compound, space group, method, static dielectric constant ε0
rubidium tungsten oxide (Rb₂W₂O₇), "P2₁/c, no. 14", DFT-r2SCAN, 13.9